Calculated properties

Within r2SCAN, La2Y3Si4 (P21/c) is found to have a distance to the convex hull of 0.0 meV/atom, a cohesive energy of 5.17 eV per atom, a density of states at the Fermi energy of 0.67 per eV per atom, a bare Sommerfeld coefficient of 14.13 mJ/(mol K²) and a crystallographic density D_x of 4.84 g cm⁻³.
Ti₃NbC (C2/m) was studied in r2SCAN, where its distance to the convex hull equals 98 meV/atom, its cohesive energy equals 5.97 eV per atom, its density of states at the Fermi energy equals 0.82 per eV per atom, its bare Sommerfeld coefficient equals 9.65 mJ/(mol K²) and its crystallographic density D_x equals 5.53 g cm⁻³.
La₂Pd₃AlGe₄ (P4̄m2) was studied in r2SCAN, where its distance to the convex hull equals 50 meV/atom, its cohesive energy equals 4.77 eV per atom, its density of states at the Fermi energy equals 0.36 per eV per atom, its bare Sommerfeld coefficient equals 8.4 mJ/(mol K²) and its crystallographic density D_x equals 7.74 g cm⁻³.
Within r2SCAN, Ca₂Ag₂Al (Immm) is found to have a distance to the convex hull of 0.0 meV/atom, a cohesive energy of 3.04 eV per atom, a density of states at the Fermi energy of 0.39 per eV per atom, a bare Sommerfeld coefficient of 4.65 mJ/(mol K²) and a crystallographic density D_x of 4.48 g cm⁻³.
Within r2SCAN, Sc₃Zr₂In₃ (Immm) is found to have a distance to the convex hull of 21 meV/atom, a cohesive energy of 4.26 eV per atom, a density of states at the Fermi energy of 0.65 per eV per atom, a bare Sommerfeld coefficient of 12.16 mJ/(mol K²) and a crystallographic density D_x of 6.09 g cm⁻³.
Within r²SCAN+rVV10, Cs₂KSnSb₂ (Ibam) is found to have a distance to the convex hull of 50 meV/atom, a cohesive energy of 2.44 eV per atom, a density of states at the Fermi energy of 0.34 per eV per atom, a bare Sommerfeld coefficient of 4.74 mJ/(mol K²), a crystallographic density D_x of 4.33 g cm⁻³ and a formation energy E_f calculated with spin–orbit coupling (SOC) of -0.523 eV per atom.
Within r2SCAN, La₃Pt₄Sb₄ (Immm) is found to have a distance to the convex hull of 77 meV/atom, a cohesive energy of 5.17 eV per atom, a density of states at the Fermi energy of 0.30 per eV per atom, a bare Sommerfeld coefficient of 7.7 mJ/(mol K²), a crystallographic density D_x of 10.3 g cm⁻³ and a formation energy E_f calculated with spin–orbit coupling (SOC) of -1.082 eV per atom.
Within r2SCAN, Sc₈P₃NS₃ (R3̄m) is found to have a distance to the convex hull of 80 meV/atom, a cohesive energy of 5.52 eV per atom, a density of states at the Fermi energy of 0.52 per eV per atom, a bare Sommerfeld coefficient of 18.4 mJ/(mol K²) and a crystallographic density D_x of 3.38 g cm⁻³.
Within r2SCAN, NaSr2TeO6 (P21/c) is found to have a distance to the convex hull of 55 meV/atom, a cohesive energy of 4.52 eV per atom, a density of states at the Fermi energy of 0.36 per eV per atom, a bare Sommerfeld coefficient of 8.4 mJ/(mol K²), a crystallographic density D_x of 5.01 g cm⁻³ and a formation energy E_f calculated with spin–orbit coupling (SOC) of -2.110 eV per atom.
V₃CrC (C2/m) was studied in r2SCAN, where its distance to the convex hull equals 82 meV/atom, its cohesive energy equals 5.28 eV per atom, its density of states at the Fermi energy equals 0.35 per eV per atom, its bare Sommerfeld coefficient equals 4.10 mJ/(mol K²) and its crystallographic density D_x equals 6.21 g cm⁻³.
Within r2SCAN, Zr₂OsSi₂ (P4/mbm) is found to have a distance to the convex hull of 12 meV/atom, a cohesive energy of 6.69 eV per atom, a density of states at the Fermi energy of 0.30 per eV per atom, a bare Sommerfeld coefficient of 3.55 mJ/(mol K²), a crystallographic density D_x of 8.55 g cm⁻³ and a formation energy E_f calculated with spin–orbit coupling (SOC) of -0.923 eV per atom.
Within r2SCAN, Y5Au4Ga (P4/mmm) is found to have a distance to the convex hull of 55 meV/atom, a cohesive energy of 4.58 eV per atom, a density of states at the Fermi energy of 0.54 per eV per atom, a bare Sommerfeld coefficient of 12.7 mJ/(mol K²), a crystallographic density D_x of 9.40 g cm⁻³ and a formation energy E_f calculated with spin–orbit coupling (SOC) of -0.884 eV per atom.
As measured, CaCu (α, Pnma) has a density of 3.52 g/cm³ (X-ray diffraction). Within r2SCAN, beta-CaCu (Pnma) is found to have a distance to the convex hull of 0.0 meV/atom, a cohesive energy of 3.10 eV per atom, a density of states at the Fermi energy of 0.48 per eV per atom, a bare Sommerfeld coefficient of 2.24 mJ/(mol K²) and a crystallographic density D_x of 3.65 g cm⁻³.
Ca₂Ga₂Al₅ (P4/mmm) was studied in r2SCAN, where its distance to the convex hull equals 86 meV/atom, its cohesive energy equals 3.35 eV per atom, its density of states at the Fermi energy equals 0.31 per eV per atom, its bare Sommerfeld coefficient equals 6.57 mJ/(mol K²) and its crystallographic density D_x equals 3.32 g cm⁻³.
Sc₂Cr₃Ge₄ (P2₁/c) was studied in r2SCAN, where its distance to the convex hull equals 0.0 meV/atom, its cohesive energy equals 4.24 eV per atom, its density of states at the Fermi energy equals 0.50 per eV per atom, its bare Sommerfeld coefficient equals 10.53 mJ/(mol K²) and its crystallographic density D_x equals 6.01 g cm⁻³.
CaYNi₈C₂ (P6/mmm) was studied in r2SCAN, where its distance to the convex hull equals 34 meV/atom, its cohesive energy equals 5.09 eV per atom, its density of states at the Fermi energy equals 0.78 per eV per atom, its bare Sommerfeld coefficient equals 22.1 mJ/(mol K²) and its crystallographic density D_x equals 7.22 g cm⁻³.